First-principles data

1. YBiTe in P4/nmm, tetragonal, wavelength: 633, thickness: 10: PBE minimum ħω_p over polarizations 1.21 eV, R at 633 nm 36 %, plasmonic quality factor −ε_1/ε_2 at 633 nm 0.00, L* 70, CIELAB red–green component -4, b* color value (+ yellow, − blue) -6
2. Y2ThSbO4 in P4/mmm, tetragonal: r2SCAN+rVV10 minimum ħω_p over polarizations 0.07 eV, total solar absorptance of a smooth, flat surface 55 %, plasmonic quality factor −ε_1/ε_2 at 633 nm 0.00, R at 633 nm 37 %
3. AcB6 in Pm-3m, cubic, wavelength: 555, thickness: 10: PBEsol minimum ħω_p over polarizations 5.86 eV, ratio of the second-largest to the largest principal plasma energy 1, spectral width of the transparent region above the lowest plasmon frequency 0.20 eV, R at 555 nm 18 %, plasmonic quality factor −ε_1/ε_2 at 555 nm 0.00, L* 47
4. CaLuBe2B2 in P-6m2, hexagonal: r²SCAN minimum ħω_p over polarizations 1.68 eV, total solar absorptance of a smooth, flat surface 36 %, plasmonic quality factor −ε_1/ε_2 at 633 nm 0.68, R at 633 nm 65 %
5. KZrO2 in R-3m, rhombohedral: r²SCAN minimum ħω_p over polarizations 1.19 eV, total solar absorptance of a smooth, flat surface 51 %, plasmonic quality factor −ε_1/ε_2 at 633 nm 0.00, R at 633 nm 53 %, T_vis (daylight, 10 nm thick film) 91 %, polarization contrast in reflectance at 633 nm 52 points
6. RbIr4Si3 in P4/mmm, tetragonal, wavelength: 633, thickness: 10: r²SCAN minimum ħω_p over polarizations 1.84 eV, R at 633 nm 53 %, plasmonic quality factor −ε_1/ε_2 at 633 nm 0.00, L* 75, CIELAB red–green component 4, b* color value (+ yellow, − blue) 5
7. SrZn2Sn2 in I4/mmm, tetragonal, wavelength: 800, thickness: 10: PBEsol minimum ħω_p over polarizations 2.37 eV, R at 800 nm 68 %, plasmonic quality factor −ε_1/ε_2 at 800 nm 0.26, L* 81, CIELAB red–green component 1, b* color value (+ yellow, − blue) -5
8. MgCuGe in P4/nmm, tetragonal: r²SCAN minimum ħω_p over polarizations 4.82 eV, total solar absorptance of a smooth, flat surface 40 %, plasmonic quality factor −ε_1/ε_2 at 300 nm 0.50, R at 300 nm 60 %, T_vis (daylight, 10 nm thick film) 55 %, polarization contrast in reflectance at 300 nm 3 points